{"compound": "CuHg2GaTe4", "space_group": "I-4", "method": "r2SCAN+rVV10", "elastic constant (C16) [GPa]": -0.3}
{"compound": "alpha-disodium disulfide", "method": "DFT (r2SCAN)", "elastic constant (C11) [GPa]": 54.5, "elastic constant (C12) [GPa]": 21.6, "elastic constant (C13) [GPa]": 11.2, "elastic constant (C33) [GPa]": 71.0, "elastic constant (C44) [GPa]": 10.3}